orthorhombic MnPd5H4 (space group Cmmm) | DFT-r2SCAN (remark: not an altermagnet) | spin polarisation of the current along its most favourable direction: 0.00 % | max. AM spin splitting: 0.00 eV | average altermagnetic spin splitting: 0.000 eV
orthorhombic InOsO4 (space group Pnc2) | DFT-r2SCAN (remark: not an altermagnet) | spin polarisation of the current along its most favourable direction: 0.00 % | max. AM spin splitting: 0.00 eV | average altermagnetic spin splitting: 0.000 eV